DFT results

BeAs2 [C2/c], +1.6% biaxial strain in the (001) plane, other dimensions held; rMS-RPBEl; theoretical E_g (direct): 0.596 eV
Ga5P4As [I-4m2]; PBEsol; theoretical E_g (direct): 1.345 eV; vs measured: GaP0.8As0.2 (alloy, F-43m): smallest direct gap = 2.44 eV (polycrystal, 1e+17 carriers per cm³, 300 K, electroreflectance)